crystal & space group & method & result \\
\hline
MnOF & C2/m & r²SCAN+U & average net Bader charge per Mn atom 1.93 e; average net Bader charge per O atom -1.16 e; average net Bader charge per F atom -0.77 e \\
CrPd4Pt3 & Immm & r2SCAN meta-GGA & average net Bader charge per Cr atom 1.17 e; average net Bader charge per Pd atom -0.01 e; average net Bader charge per Pt atom -0.38 e \\
Mg3IrAg & Cmcm & r2SCAN meta-GGA & average net Bader charge per Mg atom 1.52 e; average net Bader charge per Ir atom -3.12 e; average net Bader charge per Ag atom -1.43 e \\
Rb2SrThO4 & P2/m & r2SCAN meta-GGA & average net Bader charge per Rb atom 0.81 e; average net Bader charge per Sr atom 1.56 e; average net Bader charge per Th atom 2.62 e; average net Bader charge per O atom -1.45 e \\
YCuAl2 & R-3m & r2SCAN meta-GGA & average net Bader charge per Y atom 1.50 e; average net Bader charge per Cu atom -1.60 e; average net Bader charge per Al atom 0.05 e \\
MgV3O8 & P21/c & r²SCAN+U & average net Bader charge per Mg atom 1.78 e; average net Bader charge per V atom 2.28 e; average net Bader charge per O atom -1.08 e \\
RbP11 & P21/m & r²SCAN+rVV10 & average net Bader charge per Rb atom 0.81 e; average net Bader charge per P atom -0.07 e \\
Y3Au2Si4 & C2/m & r2SCAN meta-GGA & average net Bader charge per Y atom 1.75 e; average net Bader charge per Au atom -1.79 e; average net Bader charge per Si atom -0.42 e \\
LiY4ZnAl2 & R-3m & r2SCAN meta-GGA & average net Bader charge per Li atom 0.83 e; average net Bader charge per Y atom 1.32 e; average net Bader charge per Zn atom -1.30 e; average net Bader charge per Al atom -2.41 e \\
Ag2AuZn & I4/mmm & r2SCAN meta-GGA & average net Bader charge per Ag atom 0.05 e; average net Bader charge per Au atom -0.61 e; average net Bader charge per Zn atom 0.51 e \\
Co3Zn22 & C2/m & r2SCAN meta-GGA & average net Bader charge per Co atom -0.40 e; average net Bader charge per Zn atom 0.05 e \\
CeMgPa2O8 & I-4m2 & r2SCAN meta-GGA & average net Bader charge per Ce atom 2.40 e; average net Bader charge per Mg atom 1.80 e; average net Bader charge per Pa atom 2.98 e; average net Bader charge per O atom -1.27 e \\
Y5Al2Bi2 & Cmce & r²SCAN+rVV10 & average net Bader charge per Y atom 1.51 e; average net Bader charge per Al atom -1.98 e; average net Bader charge per Bi atom -1.81 e \\
K2PaPuSe4 & P2/m & r²SCAN+rVV10 & average net Bader charge per K atom 0.79 e; average net Bader charge per Pa atom 2.00 e; average net Bader charge per Pu atom 1.60 e; average net Bader charge per Se atom -1.30 e \\
LaIrGeSi2 & I4mm & r2SCAN meta-GGA & average net Bader charge per La atom 1.58 e; average net Bader charge per Ir atom -2.04 e; average net Bader charge per Ge atom -0.51 e; average net Bader charge per Si atom 0.49 e \\
SrPdGaGe2 & I-4m2 & r2SCAN meta-GGA & average net Bader charge per Sr atom 1.38 e; average net Bader charge per Pd atom -0.64 e; average net Bader charge per Ga atom 0.20 e; average net Bader charge per Ge atom -0.47 e \\
Pd2Pt2Zn & Immm & r2SCAN meta-GGA & average net Bader charge per Pd atom 0.03 e; average net Bader charge per Pt atom -0.38 e; average net Bader charge per Zn atom 0.70 e \\
MgNi2(PO4)2 & C2/c & r²SCAN+U & average net Bader charge per Mg atom 1.79 e; average net Bader charge per Ni atom 1.40 e; average net Bader charge per P atom 3.88 e; average net Bader charge per O atom -1.54 e \\
Sc3RuCu2 & Cmmm & r2SCAN meta-GGA & average net Bader charge per Sc atom 1.49 e; average net Bader charge per Ru atom -1.89 e; average net Bader charge per Cu atom -1.30 e \\
LaSbS & P4/nmm & r²SCAN+rVV10 & average net Bader charge per La atom 1.79 e; average net Bader charge per Sb atom -0.47 e; average net Bader charge per S atom -1.32 e \\
MgHgSn2P4 & I-4 & r²SCAN+rVV10 & average net Bader charge per Mg atom 1.62 e; average net Bader charge per Hg atom 0.21 e; average net Bader charge per Sn atom 1.05 e; average net Bader charge per P atom -0.98 e \\
SrAuScSe3 & C2/m & r2SCAN meta-GGA & average net Bader charge per Sr atom 1.52 e; average net Bader charge per Au atom -0.11 e; average net Bader charge per Sc atom 1.81 e; average net Bader charge per Se atom -1.07 e \\
nickel monoaluminide & Pmmn & r2SCAN meta-GGA & average net Bader charge per Ni atom -1.84 e; average net Bader charge per Al atom 1.84 e \\
Ca6Si5N2 & Pmmn & r2SCAN meta-GGA & average net Bader charge per Ca atom 1.39 e; average net Bader charge per Si atom -0.78 e; average net Bader charge per N atom -2.21 e \\